DFT results

DFT (r2SCAN) gives Mo4BP3 [P6_3/mmc] (spin-orbit: if heavy) a r2SCAN logarithmically averaged phonon energy ħω_log, with the spin-orbit coupling correction if any of 20.9 meV, an intrinsic London penetration depth from r²SCAN, with any correction for spin-orbit coupling of 51 nm, a ξ0 (clean limit, r2SCAN + any SOC correction) of 132 nm, a relative spread of the superconducting gap over the Fermi surface (r2SCAN, with any SOC correction) of 72 % and a λ⟨ω²⟩ (r2SCAN, with any SOC correction) of 495 meV².
DFT (r2SCAN) gives NbB2 [I4_1/amd] (spin-orbit: if heavy) a r2SCAN logarithmically averaged phonon energy ħω_log, with the spin-orbit coupling correction if any of 35.1 meV, an intrinsic London penetration depth from r²SCAN, with any correction for spin-orbit coupling of 31 nm, a ξ0 (clean limit, r2SCAN + any SOC correction) of 74 nm, a relative spread of the superconducting gap over the Fermi surface (r2SCAN, with any SOC correction) of 29 % and a λ⟨ω²⟩ (r2SCAN, with any SOC correction) of 1545 meV².